Calculated properties

We ran r2SCAN meta-GGA on Sr$_4$PtSb$_2$ (strontium platinum antimonide) (#122) and found that its unit-cell volume is 937.7 Å³ and its number of formula units Z is 4.
When Cd$_4$S$_2$TeSe (#38) is calculated with Stillinger-Weber (force field), the unit-cell volume is 885.2 Å³, the number of atoms in the cell is 32 and the volume per atom is 27.66 Å³.
We ran r2SCAN+rVV10 on SnLuSbTe$_4$ (#160) and found that its unit-cell volume (hexagonal axes, 21 atoms) is 678.4 Å³ and its volume per atom is 32.30 Å³.
We ran MACE-MPA-0 (machine-learned potential) on silver disilicate (#12) and found that its unit-cell volume is 1352 Å³ and its number of formula units Z is 6.